Computed values

crystal & symmetry & functional & remark & Z$_{VBM}$ & Z factor at the conduction band edge \\
\hline
NdCuW2O8 & P-1 & GW (G₀W₀@r²SCAN) & 4f levels left out & 0.65 & 0.77 \\
Ca3Mg2Cu2Sb4 & P-3m1 & GW (G₀W₀@r²SCAN) & - & 0.76 & 0.76 \\
MgCuP & Pnma & GW (G₀W₀@HSE06) & - & 0.77 & 0.79 \\
Cu$_{2}$CdGeTe$_{2}$Se$_{2}$ & Fmm2, #42 & GW (G₀W₀@HSE06) & - & 0.74 & 0.77 \\
Cu2HgSiTe3Se & Cm & GW (G₀W₀@HSE06) & - & 0.76 & 0.79 \\
Cu$_{2}$InAlSe$_{4}$ & I$\bar{4}$, #82 & GW (G₀W₀@r²SCAN) & - & 0.69 & 0.77 \\
CuAl$_{3}$As$_{2}$Se$_{2}$ & P$\bar{4}$m2, #115 & GW (G₀W₀@r²SCAN) & - & 0.72 & 0.80 \\
Sr$_{3}$Ti$_{2}$VO$_{9}$ & C2/m, #12 & GW (G₀W₀@r²SCAN) & - & 0.68 & 0.70 \\